First-principles data

Task: estimate the WC result for TiPtNi2Si4 in Pm (-3% uniaxial strain along [001], other dimensions held).
Answer: density of states within about 0.2 eV of the Fermi level 0.557 states/eV per atom, energy relative to the unstrained cell 8.934 meV/atom and uniaxial stress, positive in tension -7.238 GPa

Q: What does r2SCAN give for Hf2SnC in R-3m?
A: The plasma frequency is 5.32 eV, the rms Fermi velocity is 6.54 ×10⁵ m/s, the resistivity times mean free path is 12.3 ×10⁻¹⁶ Ω m², the lowest plasma frequency is 3.20 eV, the highest plasma frequency is 6.11 eV and the resistivity times mean free path along best axis is 9.49 ×10⁻¹⁶ Ω m².

Task: estimate the r2SCAN+rVV10 result for a film of cubic TaN(100) on orthorhombic FeAl6(111).
Answer: work of separation 2.17 J/m², shortest distance across 2.15 Å and contact potential -1.33 eV

Task: estimate the r2SCAN+rVV10 result for RbTaOI4 in C2.
Answer: energy above hull 25 meV/atom, cohesive energy 3.92 eV/atom, density 5.60 g/cm³ and formation energy with spin-orbit coupling -1.363 eV/atom

Q: What does r2SCAN give for HfV4Ru5 in P4/mmm?
A: The mean Bader basin volume (Hf) is 13.9 Å³, the mean Bader basin volume (V) is 9.2 Å³ and the mean Bader basin volume (Ru) is 18.1 Å³.

Q: What does r2SCAN give for Al2PI2Cl in I-42d?
A: The energy of formation is -0.93 eV per atom.

Task: estimate the r2SCAN+rVV10 with HSE06 band edges result for the Sb(Te) defect in AgIn2SbTe2 in Cmc2_1.
Answer: transition level above valence band (0/-1) 0.07 eV and transition level below conduction band (0/-1) 0.40 eV

Task: estimate the HSE06 result for Na4CoTeO6 in P2/c.
Answer: sizes of the largest moments within atomic spheres (Co) 2.62 μB

Task: estimate the HSE06 result for VIBr in P2_1/m.
Answer: calculated least direct gap 3.85 eV and calculated band gap with spin-orbit coupling 3.83 eV

Task: estimate the HSE06 result for the B(Si) defect (next to 3 Ge and 1 Sn) in ordered Si0.5Ge0.25Sn0.25 in R-3m (1 in 16).
Answer: density of states within about 0.4 eV of the Fermi level 0.090 states/eV per atom

Task: estimate the r2SCAN with HSE06's shift result for a-Ag0.1Ge0.23Sb0.11Te0.56 (remark: a learned potential made the glass).
Answer: refractive index at 1550 nm 4.935

Task: estimate the r2SCAN result for KNaAs2O6 in C2/c.
Answer: electron density of states mass 0.56 m_e, effective density of conduction states at 300 K 1e+19 per cm³, distance to the next conduction band 1.16 eV, hole mass 9.8 m_e, hole density of states mass 12 m_e and effective density of valence states at 300 K 9.9e+20 per cm³

Q: What does HSE06 give for Pb2SnZnSe4 in P4/mmm?
A: The calculated smallest direct gap is 0.390 eV.

Task: estimate the HSE06 result for Rh2Se3 in Pbcn.
Answer: calculated least direct gap 0.24 eV, calculated band gap with spin-orbit coupling 0.16 eV and calculated least direct gap with spin-orbit coupling 0.16 eV

Task: estimate the r2SCAN result for BiIn2MoO8 in Cmmm.
Answer: field gradient Vzz (Bi) -40.5 ×10²¹ V/m², field gradient's asymmetry (Bi) 0.45, quadrupole coupling size (Bi) 414 MHz, highest NQR line (Bi) 67.8 MHz, field gradient Vzz (In) -7.11 ×10²¹ V/m² and field gradient's asymmetry (In) 0.42

Q: What does r2SCAN give for NiGa2Se4 in P-3m1?
A: The Curie Weiss temperature is -279 K.

Q: What does AM05 give for the ordered Mg0.5Hg0.5S (010) surface in Pna2_1 (12.2 Å film) (remark: doubtful: it includes the strain energy of another functional's geometry)?
A: The surface energy is 0.37 J/m².

Task: estimate the PET-OMat-S (machine-learned potential) result for BaAu2 in P6/mmm.
Answer: elastic constant C44 18.18 GPa, Poisson's ratio (Hill average) 0.343, longitudinal speed of sound in a polycrystal 2.540 km/s, transverse speed of sound in a polycrystal 1.242 km/s and elastic Debye temperature 134.7 K

Task: estimate the r2SCAN result for CaRhIO6 in P-31c.
Answer: nearest neighbours (I–O) 1.91 Å, nearest neighbours (Rh–O) 2.02 Å and nearest neighbours (Ca–O) 2.37 Å

Q: What does r2SCAN give for ScRhGa5 in P4/mmm?
A: The resistivity at 300 K is 16.6 μΩ cm.

Task: estimate the PET-OMAD-S (machine-learned potential) result for MgCoGe in P4/nmm (+1.5% biaxial strain in the (001) plane).
Answer: lowest optical phonon at the zone centre (negative if imaginary) 138.0 cm⁻¹

Q: What does r2SCAN give for Ni2MnGa in I4/mmm?
A: The thermal pressure at 300 K (a) is 6.0 MPa/K, the thermal pressure at 300 K (b) is 6.0 MPa/K and the thermal pressure at 300 K (c) is 5.2 MPa/K.

Task: estimate the HSE06 result for Ba3CaO4 in Amm2.
Answer: electronic permittivity 3.58, refractive index 1.89, birefringence 0.018, reflectance below the gap 0.095 and electronic polarisability 17.7 Å³ per formula unit

Q: What does r2SCAN give for Ba2Ir3InSn4 in P-4m2?
A: The mean Bader charge (Ba) is 1.27 e, the mean Bader charge (Ir) is -1.29 e, the mean Bader charge (In) is 0.15 e and the mean Bader charge (Sn) is 0.30 e.

Q: What does r2SCAN give for the (100) surface of MoGe2 in Pnma (ending in Ge over Ge and 2 Mo)?
A: The tensile surface stress averaged over directions is 1.6 N/m.

Q: What does HSE06 give for CsNb(PO4)2 in C2/m?
A: The calculated least direct gap is 4.35 eV and the calculated band gap with spin-orbit coupling is 4.25 eV.

Q: What does PBEsol give for Mg2Cd3S4Se in Imm2?
A: The volume is 24.5 Å³ per atom.

Task: estimate the r2SCAN+rVV10 result for MoSeS in P-6m2 (at 300 K).
Answer: median speed (heat carriers along the best direction) 2.9 km/s and median lifetime (heat carriers along the best direction) 32 ps

Q: What does r2SCAN give for ordered Hf0.25Ti0.75As in P3m1?
A: The nearest neighbours (Ti–As) is 2.53 Å and the nearest neighbours (Hf–As) is 2.64 Å.

Q: What does r2SCAN give for the NaTl (110) surface in Fd-3m?
A: The surface energy is 0.35 J/m².

Task: estimate the r2SCAN+rVV10 result for Bi2Sn2S5 in P-3m1.
Answer: volume 25.3 Å³ per atom

Q: What does HSE06 give for YMnFeO5 in Pbam?
A: The electronic permittivity is 5.28, the refractive index is 2.30, the birefringence is 0.234, the reflectance below the gap is 0.155 and the electronic polarisability is 12.4 Å³ per formula unit.